r2SCAN+rVV10 run on cubic SrS(100)/rhombohedral RbHoSe2(0001) finished: work of separation = 0.17 J m-2, shortest distance across the interface = 3.53 Å, interface dipole Δ = 0.21 eV